compound  space group  case  theory  m*$_{DOS}$,e (HSE06) [m₀]
As2Se3  C2  carriers: electrons  HSE06 with spin-orbit coupling where it matters, at 300 K  0.77
Sr$_{3}$Si$_{2}$As$_{4}$  C2/c  -  HSE06 with spin-orbit coupling where it matters, at 300 K  0.61